Calculated properties

tetragonal MnAu3S4 [No. 121]
functional: HSE06
remark: doubtful
unit cell volume (Z = 2): 352.2 Å³
volume per atom: 22.01 Å³

Y2Co3Al [P63/mmc]
functional: r2SCAN
unit cell volume (Z = 2): 201.1 Å³